Calculated properties

formula, space group, theory, remark, result
Y3La2Ge4, #14, DFT (r2SCAN), -, La 5d electron count per atom (filled states) 2.0; band center ε_5d − EF of occupied La states -1.97 eV; La 4f electron count per atom (filled states) 0.2; band center ε_4f − EF of occupied La states -1.24 eV; Y 4d electron count per atom (filled states) 1.9; band center ε_4d − EF of occupied Y states -2.02 eV
P63/mmc Nd(0001) on I-42d SiO2(101), -, r2SCAN+rVV10 with HSE06 band edges, this method failed a lab check: a barrier's change between two metals on one substrate; 4f levels left out, n-SBH 1.85 eV; p-SBH 5.98 eV